Calculated properties

We ran r2SCAN+rVV10 on CrK₄Se₂Cl₃ (space group R-3m) and found that its D_calc is 2.97 g/cc, its energy relative to competing phases is 46 meV/atom and its cohesive energy E_c is 3.46 eV atom⁻¹.
We ran r²SCAN on NdCoSi3 (space group I4mm) and found that its D_calc is 5.88 g/cc, its energy relative to competing phases is -2 meV/atom and its DOS at the Fermi level is 0.34 per eV per atom.
When HfSeS (space group P21/m) is calculated with r2SCAN+rVV10, the D_calc is 6.69 g/cc, the energy relative to competing phases is 2 meV/atom and the cohesive energy E_c is 5.83 eV atom⁻¹.
We ran r²SCAN on SnRh₂Y (space group Fm-3m) and found that its D_calc is 9.50 g/cc, its cohesive energy E_c is 5.38 eV atom⁻¹ and its DOS at the Fermi level is 0.49 per eV per atom.
We ran r²SCAN on Cu₈K₂S₇ (space group P3m1) and found that its D_calc is 4.43 g/cc, its energy relative to competing phases is 31 meV/atom, its cohesive energy E_c is 3.64 eV atom⁻¹ and its DOS at the Fermi level is 0.57 per eV per atom.
When CaCuP (space group F-43m) is calculated with r²SCAN, the D_calc is 3.73 g/cc, the energy relative to competing phases is 349 meV/atom and the cohesive energy E_c is 3.77 eV atom⁻¹.
When Be₃LiBO₅ (space group P1) is calculated with GGA-PBEsol, the D_calc is 2.96 g/cc.
We ran r²SCAN on Sr2Au3TaO6 (space group P6322) and found that its D_calc is 8.51 g/cc, its energy relative to competing phases is 108 meV/atom and its cohesive energy E_c is 5.29 eV atom⁻¹.
We ran r²SCAN on Bi₂Os (space group Pnnm) and found that its D_calc is 13.89 g/cc, its energy relative to competing phases is 385 meV/atom and its cohesive energy E_c is 3.84 eV atom⁻¹.
We ran r²SCAN on RuCa₂Br₆ (space group P-31m) and found that its D_calc is 4.34 g/cc, its energy relative to competing phases is 182 meV/atom and its cohesive energy E_c is 3.54 eV atom⁻¹.
When mercurous chloride (space group I4/mmm) is calculated with r2SCAN+D4, the D_calc is 7.14 g/cc and the energy relative to competing phases is -87 meV/atom. Experimentally, it has a density of 7.15 g/cm³ (tetragonal, 293 K).
When cesium tetrafluoroarsenate(III) (space group P2₁) is calculated with r²SCAN, the D_calc is 3.90 g/cc, the energy relative to competing phases is 8 meV/atom and the cohesive energy E_c is 3.75 eV atom⁻¹.
We ran r²SCAN on Ni₈CoY₃ (space group R-3m) and found that its D_calc is 7.77 g/cc, its energy relative to competing phases is 31 meV/atom, its cohesive energy E_c is 4.82 eV atom⁻¹ and its DOS at the Fermi level is 0.93 per eV per atom.
When Be₂NbB₂ (space group I4/mmm) is calculated with r²SCAN, the D_calc is 5.08 g/cc, the energy relative to competing phases is 22 meV/atom, the cohesive energy E_c is 5.72 eV atom⁻¹ and the DOS at the Fermi level is 0.31 per eV per atom.
We ran r2SCAN+D4 on SbOF₃ (space group I-43m) and found that its D_calc is 4.74 g/cc and its energy relative to competing phases is 22 meV/atom.
When L12 ZrIr3 (space group Pm-3m) is calculated with r²SCAN, the D_calc is 17.92 g/cc, the cohesive energy E_c is 7.57 eV atom⁻¹ and the DOS at the Fermi level is 0.63 per eV per atom.